trigonal Zr2Cu4ZnAl [P-3m1, no. 164] by DFT-PBEsol => volume of the conventional unit cell 119.2 Å³, number of formula units Z 1